La2ZnGa in P4/mmm by DFT (r2SCAN) → nearest neighbours (La–Ga) 3.26 Å, nearest neighbours (La–Zn) 3.26 Å
Hf₂NiN₂ in I4/mmm by DFT (r2SCAN) → nearest neighbours (Ni–N) 1.93 Å, nearest neighbours (Hf–N) 2.23 Å
Pu₂ScLiO₈ in Cmmm by DFT (r2SCAN) → nearest neighbours (Pu–O) 1.91 Å, nearest neighbours (Sc–O) 2.05 Å, nearest neighbours (Li–O) 2.10 Å
Fe₂LiP₃O₁₀ in P2₁/m by r²SCAN+U → nearest neighbours (P–O) 1.50 Å, nearest neighbours (Li–O) 2.00 Å, nearest neighbours (Fe–O) 2.09 Å
Ir₃Y₃Si in C2/m by DFT (r2SCAN) → nearest neighbours (Ir–Si) 2.36 Å, nearest neighbours (Ir–Ir) 2.67 Å, nearest neighbours (Y–Ir) 2.86 Å, nearest neighbours (Y–Si) 2.95 Å
Ga₅IrSc₂ in I4/mmm by DFT (r2SCAN) → nearest neighbours (Ga–Ga) 2.83 Å, nearest neighbours (Sc–Ga) 2.83 Å, nearest neighbours (Sc–Ir) 2.83 Å
CoYBa₂O₅ in P2₁ by r²SCAN+U → nearest neighbours (Co–O) 1.77 Å, nearest neighbours (Y–O) 2.16 Å, nearest neighbours (Ba–O) 2.68 Å
Sn₂Al₃NiLa₃ in P6̄2m by DFT (r2SCAN) → nearest neighbours (Al–Al) 2.75 Å, nearest neighbours (Ni–Al) 2.76 Å, nearest neighbours (La–Ni) 2.89 Å, nearest neighbours (Al–Sn) 3.08 Å